Computed values

PET-OMat-S (machine-learned potential) run on elpasolite K2LiAlH6 finished: volume of the conventional unit cell (40 atoms) = 478.1 Å³
EAM (force field) run on TiNi4Pt5 in P4/mmm finished: cell volume = 132.8 Å³, number of atoms in the cell = 10
PBEsol run on Ga4In3Sb7 in R3m finished: volume of the unit cell (hexagonal axes, 42 atoms) = 1310 Å³, volume per atom = 31.18 Å³
r2SCAN run on Mg2ZnS3 in Cc finished: unit cell volume (Z = 4) = 518.9 Å³, volume per atom = 21.62 Å³
r2SCAN+rVV10 run on monoclinic double perovskite Sr2CaMoO6 finished: unit cell volume (Z = 2) = 273.0 Å³, volume per atom = 13.65 Å³
HSE06 run on potassium lithium tungstate in I-4 finished: cell volume (Z = 2) = 272.4 Å³
PBEsol run on Ca2GaTaN4 in P4mm finished: conventional cell volume = 111.7 Å³, number of atoms in the cell = 8, volume per atom = 13.96 Å³
r2SCAN run on boron subarsenide (B6As) finished: volume of the conventional unit cell (hexagonal axes) = 387.2 Å³, number of atoms in the cell = 42, volume per atom = 9.220 Å³
PET-OMat-S (machine-learned potential) run on In2GaAlPAs3 in Fmm2 finished: cell volume V = 1643 Å³, number of formula units Z = 8, volume per atom = 25.67 Å³
HSE06 run on Ti2Os3P2 in R3m finished: cell volume (hexagonal axes) = 300.2 Å³, number of atoms in the cell = 21
MS1 run on BeCuAgSnTe4 in I-4 finished: cell volume = 450.7 Å³, number of atoms in the cell = 16, volume per atom = 28.17 Å³
WC run on Sr5Bi2OS in P4/mmm finished: volume of the unit cell (Z = 1) = 275.7 Å³
EAM (force field) run on PtNi in R-3m finished: unit cell volume (hexagonal axes, 6 atoms) = 75.93 Å³, volume per atom = 12.66 Å³
PBEsol run on Li8SeS3 in Pm-3m finished: cell volume V = 187.9 Å³, number of formula units Z = 1
r2SCAN+rVV10 run on Ba2Pt in R-3m finished: volume of the unit cell (hexagonal axes) = 399.7 Å³, number of atoms in the cell = 9, volume per atom = 44.41 Å³
PBEsol run on Li2SnGa2As in P3m1 finished: unit cell volume = 114.2 Å³, number of atoms in the cell = 6